First-principles data

FeGe2 (No. 140), ε_biax = +1.6% in the (110) plane by DFT (r2SCAN) -> strain normal to the (110) plane -0.464 %
TiHfGe (No. 129), ε_biax = +1% in the (110) plane by DFT (r2SCAN) -> strain normal to the (110) plane -0.577 %